We ran DFT (PBEsol) on orthorhombic FeAu2In [Pmmm] (+1.5% uniaxial strain along [100]) and found that its density of states within about 0.4 eV of the Fermi energy is 0.730 states/eV per atom, its largest local magnetic moment (spin contribution) is 2.672 μ_B, its ΔE vs. the undeformed cell is 1.011 meV per atom and its applied uniaxial stress (σ > 0 for tension) is 1.280 GPa.
When CaTi5O11 [Pnma] is calculated with DFT (r2SCAN), the energy above hull (E_hull) is 1 meV per atom, the E_coh per atom is 6.70 eV/atom and the calculated density is 3.75 g cm⁻³.
When tetragonal La2Pd4InAs3 [P-4m2] is calculated with DFT (r2SCAN), the volume-normalized absorption cross section of a small nanosphere in water (400–700 nm) is 18 μm²/μm³ and the volume-normalized absorption cross section of a small nanosphere in water (700–1350 nm) is 7.7 μm²/μm³.
We ran MACE-MPA-0 (machine-learned potential) on trigonal Cd7BeS6Se2 [P3m1] and found that its atomic volume is 25.6 Å³/atom.
We ran hybrid DFT (HSE06) on In4Al2NSb5 [Pm] (remark: doubtful: it includes the strain energy of another functional's geometry) and found that its enthalpy of formation is -0.05 eV/atom.
When tetragonal TaGa2Al [I-4m2] is calculated with DFT (r2SCAN), the size of the Al NMR quadrupolar coupling C_Q is 3.96 MHz and the highest NQR transition frequency for Al is 1.19 MHz.
We ran r2SCAN+U+rVV10 on monoclinic NiMnCl4 [P2/m] and found that its energy above hull (E_hull) is 12 meV per atom and its calculated density is 3.31 g cm⁻³.
We ran DFT (r2SCAN) on monoclinic LiEuBO3 [C2/m] and found that its saturation magnetisation μ_0M_s is 1.25 T and its spin polarisation at the Fermi level is 100 %.
When RbKS2 [P-62m] is calculated with r2SCAN+rVV10, the enthalpy of formation is -1.11 eV/atom.
We ran DFT (r2SCAN) on monoclinic MgBe2F6 [C2/c] and found that its electron effective mass is 0.62 m0.
We ran r2SCAN+SOC on holes in Cs2B12H12 [Fm-3] (remark: The holes are so heavy that they may hop rather than move in bands, which the calculation assumes) and found that its absolute Seebeck coefficient S(T = 900 K) at doping level N = 1e+18 cm⁻³ is 997 uV/K, its absolute Seebeck coefficient S(T = 900 K) at doping level N = 1e+19 cm⁻³ is 799 uV/K, its absolute Seebeck coefficient S(T = 900 K) at doping level N = 1e+20 cm⁻³ is 600 uV/K and its absolute Seebeck coefficient S(T = 900 K) at doping level N = 1e+21 cm⁻³ is 401 uV/K.
When neutral antisite S on the Ge sublattice (site 3 of 5) in monoclinic SnGe5SSe5 [Pm] (24-atom cell) is calculated with DFT (r2SCAN), the mean outward NN displacement Δr around the defect is 0.275 Å and the maximum host-atom displacement Δr_max is 0.572 Å.
When Ba3P14 [P21/c] is calculated with DFT (r2SCAN), the Fröhlich α (electrons) is 1.93, the polaron binding energy E_pol (electron) is 28 meV, the electron polaron mass is 1.1 m0, the hole Fröhlich coupling constant is 2.54, the hole polaron binding energy is 37 meV and the effective mass of the hole polaron is 2.3 m0.
When C28H22N4O2 [P-1] is calculated with hybrid DFT (HSE06), the calculated lowest direct bandgap is 3.50 eV and the calculated SOC-corrected band gap is 3.48 eV.
We ran DFT (r2SCAN) on FeB-type hafnium monosilicide [Pnma] and found that its electric field gradient (EFG) V_zz at hafnium nuclei is -4.15 ×10²¹ V/m², its quadrupole asymmetry parameter for hafnium is 0.42, its size of the Hf NMR quadrupolar coupling C_Q is 338 MHz, its highest NQR transition frequency for Hf is 71.1 MHz, its electric field gradient (EFG) V_zz at silicon nuclei is -1.78 ×10²¹ V/m² and its quadrupole asymmetry parameter for silicon is 0.22.
We ran r2SCAN+rVV10 on Ca2BiF [P21/c] and found that its square root of the per-axis mean-square displacement (MSD) of Ca at 0 K is 0.056 Å, its square root of the per-axis mean-square displacement (MSD) of Bi at 0 K is 0.037 Å and its square root of the per-axis mean-square displacement (MSD) of F at 0 K is 0.061 Å.
We ran DFT (r2SCAN) on orthorhombic Ti2Rh5As [Pbam] and found that its size of the As NMR quadrupolar coupling C_Q is 68.3 MHz and its highest NQR transition frequency for As is 34.5 MHz.
When orthorhombic rubidium tetrachlorocuprate [Cmce] is calculated with BEEF-vdW, the enthalpy of formation is -1.51 eV/atom.
We ran r2SCAN+rVV10 on rhombohedral lithium nitrate [R-3c] and found that its atomic volume is 9.2 Å³/atom.
When tetragonal YSc(AsO4)2 [I-4m2] is calculated with r2SCAN shifted to the HSE06 gap, the optical absorption edge at 1 μm⁻¹ (direct transitions only) is 6.33 eV, the calculated optical absorption onset relative to E_g is 0.39 eV, the optical absorption edge at 10 μm⁻¹ (direct transitions only) is 6.69 eV, the absorption coefficient at 589 nm from direct transitions is 0.00 per μm and the ideal solar cell efficiency η (thickness L = 0.5 μm, direct absorption) is 0.0 %.
We ran r2SCAN with HSE06 band edges on an As self-interstitial in trigonal BaMg5As4 [P-3m1] (remark: further charges may be stable) and found that its E(−1/+1) - E_VBM is 0.72 eV and its E_CBM - E(−1/+1) is 0.66 eV.
We ran r2SCAN+D3(BJ) on Al2SeS [P3m1] (on the lattice of Ga2SeS) and found that its calculated smallest valence-to-conduction band gap at the same k-point is 2.704 eV.
When cubic RuCu2Ag [F-43m] is calculated with PET-OMat-S (machine-learned potential), the atomic volume is 14.1 Å³/atom.
When triclinic Ba2ZnB6O12 [P-1] is calculated with DFT (r2SCAN), the square root of the per-axis mean-square displacement (MSD) of Ba at 0 K is 0.039 Å, the square root of the per-axis mean-square displacement (MSD) of Zn at 0 K is 0.046 Å, the square root of the per-axis mean-square displacement (MSD) of B at 0 K is 0.057 Å and the square root of the per-axis mean-square displacement (MSD) of O at 0 K is 0.063 Å.
When BaMo2O4(PO4)2 [P21/c] is calculated with r2SCAN+SOC, the SOC-induced valence-band spin splitting is 0.00 meV, the linear-in-k valence-band spin-splitting parameter is 0.00 eV Å, the conduction-band spin splitting Δ_c is 0.00 meV and the conduction-band spin-splitting constant α is 0.00 eV Å.
We ran DFT (r2SCAN) on neutral antisite Na on the Pd sublattice in cubic NaLuPd6O8 [Pm-3] (32-atom cell) (remark: doubtful: the moment doesn't fit the electron count, so bands are partly filled on this k-mesh) and found that its cell spin magnetic moment is 0.565 μ_B and its largest local magnetic moment (spin contribution) is 0.062 μ_B.
When tetragonal CuAmOSe [P4/nmm] is calculated with DFT (r2SCAN), the DOS at E_F is 0.45 per eV per atom.
When tetragonal digallium pentatelluride [I4/m] is calculated with r2SCAN+rVV10, the Δa/a_0 in percent at a ΔV/V_0 of 1% is 0.40 and the Δc/c_0 in percent at a ΔV/V_0 of 1% is 0.20.
When the (100) surface of Zn3BeTe4 [P-43m] (ending in half a plane of Zn over 2 Te) is calculated with r2SCAN+rVV10, the surface formation energy is 0.63 J m⁻².
We ran DFT (r2SCAN) on tetragonal ZrTaGa [P4/nmm] and found that its color coordinate L* is 75, its a* is 3, its CIE b* is 0.00 and its chroma C* is 3.
We ran DFT (r2SCAN) on hexagonal SrAu2Sn [P63/mmc] and found that its ε_2^inter(0.5 eV) is 36, its ε_2^inter(0.75 eV) is 35, its ε_2^inter(1 eV) is 34, its ε_2^inter(1.25 eV) is 16, its ε_2^inter(1.5 eV) is 9.9 and its ε_2^inter(2 eV) is 9.0.
We ran rev-vdW-DF2 on a two-dimensional (2D) nanosheet of orthorhombic Ge2SeTe [Pmc21] (3 layers) (remark: doubtful: the cells may differ in a second way, such as a distortion that only some of them made, so their differences needn't come from the stated change) and found that its cleaving energy is 0.42 J m⁻².